Q: What does PBEsol give for AsAuKRb (No. 11)?
A: The conventional cell volume (Z = 2) is 242.3 Å³.